Simulation summary

## AgCuS in Pnma, #62, Co_{Cu} defect
HSE results
transition level above valence band (+1/0): 0.21 eV
transition level below conduction band (+1/0): 1.01 eV